Computed values

Compound & Method & Remark & Result \\
\hline
a-HfMgOx (Hf:Mg = 86:14) & r2SCAN with HSE06's shift & a learned potential made the glass & theoretical band gap energy by the Tauc method 5.474 eV; n (λ = 633 nm) 2.062 \\
a-Ge–Te–Se–S (48 at.% Ge, 21 at.% Te, 23 at.% Se and 8 at.% S) & r2SCAN with HSE06's shift & a learned potential made the glass; this method failed a lab check: Tauc gap, between like materials & theoretical band gap energy by the Tauc method 0.657 eV \\